First-principles data

PET-OMat-S (machine-learned potential) run on wurtzite-kesterite Cu2ZnSiS4, uniaxial [100] strain of +2%, laterally clamped finished: strain energy per atom = 3.403 meV atom⁻¹, axial stress under uniaxial loading (tensile positive) = 2.953 GPa
SevenNet-0 (machine-learned potential) run on Hg3ZnSTe3 [No. 160], (11-20)-plane biaxial strain: +2.4% finished: strain energy per atom = 4.494 meV atom⁻¹, average of the two in-plane principal stresses (tension taken as positive) = 1.177 GPa